Calculated properties

AuZnIn₂ [#194] by r²SCAN → unit-cell volume 178.8 Å³, number of formula units Z 2
FeCoAl₂ [#225] by EAM (force field) → unit-cell volume 210.8 Å³, number of formula units Z 4
zinc [#191] by PBE+D3 → unit-cell volume (3 atoms) 43.96 Å³
CaZnAs [C2/m] by r²SCAN → unit-cell volume (12 atoms) 271.9 Å³
Pd₃Al₂GaO₆ [#12] by r²SCAN → unit-cell volume 255.8 Å³, number of atoms in the cell 24, volume per atom 10.66 Å³
Nb₃Co₂Rh [#8] by PET-OMat-S (machine-learned potential) → unit-cell volume 357.7 Å³, number of formula units Z 4
niobium by LDA → unit-cell volume (2 atoms) 34.21 Å³
Sr8Ag [I4/mmm] by MACE-MPA-0 (machine-learned potential) → unit-cell volume 884.9 Å³, number of atoms in the cell 18
Al₂SiO₅ [#36] by r²SCAN → unit-cell volume 414.7 Å³, number of atoms in the cell 32
BaMgAgSb₂ [#119] by r2SCAN+rVV10 → unit-cell volume 283.7 Å³, number of formula units Z 2, volume per atom 28.37 Å³
Ba₄SbCl₅ [#71] by r²SCAN → unit-cell volume (20 atoms) 766.1 Å³
ordered PbI₀.₂₅Br₁.₇₅ [#8] by PET-OMAD-S (machine-learned potential) → unit-cell volume 887.5 Å³, number of atoms in the cell 24
Sc₅YN₆ [#10] by r²SCAN → unit-cell volume 143.2 Å³, number of formula units Z 1
ordered Hg₀.₂₅Mg₀.₇₅S₀.₇₅Te₀.₂₅ [#156] by r²SCAN → unit-cell volume (8 atoms) 207.9 Å³
Tl2V8O21 [C2/m] by r²SCAN → unit-cell volume 812.2 Å³, number of formula units Z 2
tantalum dioxide [#194] by PBE+D3(BJ) → unit-cell volume 74.82 Å³, number of formula units Z 2, volume per atom 12.47 Å³
In₅GaAs₆ [#21] by PBEsol → unit-cell volume (24 atoms) 653.3 Å³
MoCo [#123] by PBE → unit-cell volume 25.99 Å³, number of atoms in the cell 2
Mg₂TiAl [#22] by PBEsol (remark: doubtful: it relaxed to a cell whose proportions differ from the given one's by over 8%) → unit-cell volume (16 atoms) 294.4 Å³
Cd₂Sn₂AsP₃ [#42] by r²SCAN → unit-cell volume 836.6 Å³, number of formula units Z 4
U₂Ir₃Al [#166] by r²SCAN → unit-cell volume (hexagonal axes, Z = 3) 314.3 Å³
Ta₃O₆N [#8] by r2SCAN+rVV10 → unit-cell volume 821.4 Å³, number of formula units Z 6, volume per atom 13.69 Å³
silver phosphate [#215] by PBEsol → unit-cell volume 111.8 Å³, number of formula units Z 1
Al₂SiSe [#122] by PBEsol → unit-cell volume 372.7 Å³, number of atoms in the cell 16